Simulation summary

Pt9AuAl2 [P4/mmm, No. 123] by r²SCAN -> formation energy -0.46 eV/atom
TaNb2Ge2 [P4/mbm] by r²SCAN -> formation energy -0.46 eV/atom
Ta2Mn3Co [R-3m] by OFR2 (remark: doubtful: it includes the strain energy of another functional's geometry) -> formation energy -0.23 eV/atom
Lu4C3 [I-43d, No. 220] by HSE -> formation energy -0.38 eV/atom
WMo2Ga [P42/mmc] by GGA-PBEsol -> formation energy -0.13 eV/atom
CsCu3S2 [C2/m, No. 12] by r2SCAN+rVV10 -> formation energy -0.63 eV/atom
ordered Ge1.5Sn0.5C3 [R3m, No. 160] by revTPSS (remark: doubtful: it includes the strain energy of another functional's geometry) -> formation energy 0.77 eV/atom
CaCuAs [P6_3/mmc, No. 194] by r²SCAN -> formation energy -0.95 eV/atom